Calculated properties

Ba2In7Ge (#99)
functional: linear response in r2SCAN
EPC constant λ calculated with r2SCAN: 0.53

TlBaCu4Se4 (#65)
functional: linear response in r2SCAN
EPC constant λ calculated with r2SCAN: 0.37

Ti2NbCN2 (P63mc)
functional: linear response in r2SCAN
EPC constant λ calculated with r2SCAN: 0.85